{"compound": "Ba₂InSnO₆", "space_group": "#225", "method": "hybrid DFT (HSE06)", "computed gap of one spin [eV]": 3.78}
{"compound": "K₃Ag₂VCl₉", "space_group": "#164", "method": "hybrid DFT (HSE06)", "computed gap of one spin [eV]": 2.34}
{"compound": "Pt₂AlCrO₈", "space_group": "#71", "method": "hybrid DFT (HSE06)", "computed gap of one spin [eV]": 2.60}
{"compound": "AlCr4S8", "space_group": "F-43m", "method": "hybrid DFT (HSE06)", "computed gap of one spin [eV]": 2.36}
{"compound": "SrCrPu2N4", "space_group": "Cmcm", "method": "hybrid DFT (HSE06)", "computed gap of one spin [eV]": 2.76}
{"compound": "CaEuV₂O₈", "space_group": "#119", "method": "hybrid DFT (HSE06)", "computed gap of one spin [eV]": 5.03}
{"compound": "LaNiO₃", "space_group": "#62", "method": "hybrid DFT (HSE06)", "computed gap of one spin [eV]": 3.78}
{"compound": "K₆MnF₁₂", "space_group": "#148", "method": "hybrid DFT (HSE06)", "computed gap of one spin [eV]": 5.46}
{"compound": "NiMn₂Se₄", "space_group": "#227", "method": "hybrid DFT (HSE06)", "computed gap of one spin [eV]": 1.59}
{"compound": "ScTa2(P2O7)3", "space_group": "P21/c", "method": "hybrid DFT (HSE06)", "computed gap of one spin [eV]": 6.07}
{"compound": "BaZn₂F₇", "space_group": "#65", "method": "hybrid DFT (HSE06)", "computed gap of one spin [eV]": 7.81}
{"compound": "MgCr₇(SO₄)₁₂", "space_group": "#1", "method": "hybrid DFT (HSE06)", "computed gap of one spin [eV]": 5.29}